{"formula": "La₂Pt₄Zn₃Ge (lanthanum platinum zinc germanide)", "sg": "P4̄m2", "xc": "r2SCAN", "conventional cell volume (Z = 1) [Å³]": 194.4, "volume per atom [Å³]": 19.44}
{"formula": "H₂AsPZrO₆", "sg": "P3", "xc": "LDA", "conventional cell volume [Å³]": 133.8, "number of atoms in the cell": 11}
{"formula": "Ta₃NbC₂ (tantalum niobium carbide)", "sg": "P2/m", "xc": "PBEsol", "conventional cell volume (12 atoms) [Å³]": 164.0, "volume per atom [Å³]": 13.66}
{"formula": "Cd₂HgSeTe₂", "sg": "Cm", "xc": "LDA", "conventional cell volume (12 atoms) [Å³]": 375.9}
{"formula": "LaIrGe₃ (lanthanum iridium germanide)", "sg": "I4mm", "xc": "MACE-MPA-0 (machine-learned potential)", "conventional cell volume [Å³]": 203.1, "number of atoms in the cell": 10}
{"formula": "monoclinic HfO₂", "sg": "P2₁/c", "xc": "PBE", "conventional cell volume (12 atoms) [Å³]": 142.1}
{"formula": "B6AlP5As2", "sg": "R3m", "xc": "PBEsol", "conventional cell volume (hexagonal axes) [Å³]": 544.8, "number of atoms in the cell": 42}
{"formula": "BaHfSi3O9", "sg": "P63", "xc": "r2SCAN", "conventional cell volume (28 atoms) [Å³]": 421.1}
{"formula": "Mo₃Ir intermetallic", "sg": "P6̄m2", "xc": "PET-OMat-S (machine-learned potential)", "conventional cell volume [Å³]": 62.28, "number of formula units Z": 1}
{"formula": "CuZn", "sg": "R-3m", "xc": "MACE-MPA-0 (machine-learned potential)", "conventional cell volume (hexagonal axes) [Å³]": 78.56, "number of formula units Z": 3}
{"formula": "Y₆AsSb₅", "sg": "C2/m", "xc": "r2SCAN", "conventional cell volume [Å³]": 696.8, "number of formula units Z": 2, "volume per atom [Å³]": 29.03}
{"formula": "ScRu", "sg": "Imma", "xc": "r2SCAN", "conventional cell volume (Z = 4) [Å³]": 132.8}
{"formula": "Mo₂CuNi intermetallic", "sg": "Pmm2", "xc": "HISS", "conventional cell volume (Z = 1) [Å³]": 52.13, "volume per atom [Å³]": 13.03}
{"formula": "In₅P₄As", "sg": "R3m", "xc": "PET-OMat-S (machine-learned potential)", "conventional cell volume (hexagonal axes, 30 atoms) [Å³]": 812.0, "volume per atom [Å³]": 27.07}
{"formula": "V₂TaNbO₈ (vanadium tantalum niobium oxide)", "sg": "C2/m", "xc": "PET-OMat-S (machine-learned potential)", "conventional cell volume [Å³]": 277.8, "number of formula units Z": 2}
{"formula": "alpha-Al", "xc": "PET-OMat-S (machine-learned potential)", "conventional cell volume (4 atoms) [Å³]": 65.71}